Calculated properties

Au2HgF8 (P4/mcc), holes / r2SCAN with spin–orbit coupling / highest power factor over relaxation time (300 K): 11 ×10¹⁰ W/(m K² s) / highest power factor over relaxation time (600 K): 17 ×10¹⁰ W/(m K² s) / highest power factor over relaxation time (900 K): 17 ×10¹⁰ W/(m K² s)
CdCs3H5 (I4/mcm), neutral H vacancy (V_H) (6-fold site), simulation box of 36 atoms / HSE06 hybrid DFT / theoretical widest gap near the Fermi level: 2.594 eV / theoretical gap between filled and empty levels: 0.832 eV / net spin moment of the cell: 1 μB / largest spin moment on one atom: 0.024 μB
CdSr5O6 (C2/m) / r2SCAN meta-GGA / volume: 16 Å³ per atom
AlN/AlxGa1−xN (x = 0.3125) heterostructure grown on GaN(0001) / HSE06 with spin–orbit coupling / electron barrier from the first layer into the second: -1.009 eV / theoretical first layer's gap: 5.080 eV / theoretical second layer's gap: 3.795 eV
C22H32N4O4 (P-1) / r2SCAN+rVV10 shifted to the HSE06 gap / onset of direct absorption at 1 per μm: 4.32 eV / theoretical onset above band gap: 0.00 eV / onset of direct absorption at 10 per μm: 4.46 eV / direct absorption at 589 nm: 0.00 per μm / efficiency of an ideal solar cell 0.5 μm thick by direct absorption: 0.0 %
P63/mmc BaAgP(10-12) on F-43m InAs(110) / r2SCAN+rVV10 / work of separation: 1.15 J/m² / shortest distance across: 2.55 Å / interface dipole: -1.41 eV
Bi5Co5Nb4 (I-4) / r2SCAN meta-GGA / electron effective mass: 1.90 electron masses
VCoAsO6 (P-31c) / r2SCAN+U / electrons per atom (filled shells, Co 3d): 7.1 / band centre from the valence band top (filled shells, Co 3d): -2.25 eV / electrons per atom (filled shells, V 3d): 2.8 / band centre from the valence band top (filled shells, V 3d): -3.74 eV / electrons per atom (filled shells, As 4s): 0.6 / band centre from the valence band top (filled shells, As 4s): -9.43 eV
Al2Au8Mg (C2/m) / r2SCAN meta-GGA / quadrupole coupling size (Al): 5.54 MHz / highest NQR line (Al): 1.64 MHz
AlCo7 (Fm-3m), -1.5% axial strain in the [001] direction / MEAM (force field) (remark: without LO-TO splitting) / highest zone-center phonon: 319 cm⁻¹
KLYF (KLiYF5) (P21/c), antisite Y on the Li sublattice (Y_Li), in the growth environment that most promotes this defect / r2SCAN with HSE06 band edges / formation energy with Fermi level in mid gap: -2.55 eV
TlKGeCl6 (F-43m) / r2SCANh / theoretical smallest direct gap: 3.180 eV
Al2ZnSeS3 (P1), 600 K / r2SCAN meta-GGA / lattice thermal conductivity (a): 5.1 W/(m K) / lattice thermal conductivity (b): 5.1 W/(m K) / lattice thermal conductivity (c): 5.8 W/(m K)
Ni12B5As (Immm) / r2SCAN meta-GGA / plasma frequency: 3.00 eV / rms Fermi velocity: 2.47 ×10⁵ m/s / resistivity times mean free path: 14.8 ×10⁻¹⁶ Ω m² / lowest plasma frequency: 2.68 eV / highest plasma frequency: 3.27 eV / resistivity times mean free path along best axis: 12.7 ×10⁻¹⁶ Ω m²
Pu3KCs4O12 (Immm) / r2SCAN meta-GGA / hole mass (along b): 2.2 m_e / hole mass (along c): 14 m_e / hole mass (along a): 36 m_e
Al2BaSi2 (Cmcm) / r2SCAN meta-GGA / resistivity rise at 300 K: 0.36 % per K / resistivity at 77 K: 11 μΩ cm / resistivity of 8nm wire along best of three axes at 300 K: 110 μΩ cm / current weighted mean free path at 300 K: 13 nm / Drude lifetime at 300 K: 16 fs / electronic thermal conductivity by Wiedemann Franz at 300 K: 12 W/(m K)
Ga2Cu2Sc3 (Immm) / r2SCAN meta-GGA / magnetic moment: 0.1 μB per atom
ZrPtS3Se (Cm) / r2SCAN+rVV10 (remark: without LO-TO splitting) / highest zone-center phonon: 379 cm⁻¹
silver hexafluoroaluminate (Ag3AlF6) (P21/c) / r2SCAN meta-GGA / energy above hull: 3 meV/atom / cohesive energy: 4.01 eV/atom / density: 5.83 g/cm³
Zn16RhSc2 (R3m) / r2SCAN meta-GGA / colour CIELAB (L*): 79 / colour CIELAB (a*): 2 / colour CIELAB (b*): 0.00 / colour CIELAB (C*): 2
InZnScLu (I4/mmm), (110) plane strained biaxially by +1.5% / PET-MAD-S 1.6 (machine-learned potential) (remark: without LO-TO splitting) / highest zone-center phonon: 189 cm⁻¹
Cd4ZnS5 (R3m) / r2SCAN, averaged at 300 K, over all directions / mean hole mass: 1.03 mₑ
hexagonal La2O3 (P-3m1), Al on La's site next to Hf on La's site / PBE0 (remark: the host may rearrange around Al_La–Hf_La(+2)) / binding energy (positive if they attract) (Al_La(+1) + Hf_La(+1) → Al_La–Hf_La(+2)): 0.10 eV
PdPtAuIn (F-43m) / r2SCAN meta-GGA / plasma frequency: 7.16 eV / rms Fermi velocity: 9.51 ×10⁵ m/s / resistivity times mean free path: 9.29 ×10⁻¹⁶ Ω m²